Simulation summary

compound  symmetry  method  remark  mixing enthalpy with respect to I4/m Sr2TiPtO6 and I4/m Ca2TiPtO6 [meV/atom]
SrCaTiPtO6  I-4  SCAN+rVV10  doubtful: the cell and its end members may not have kept one structure  6.285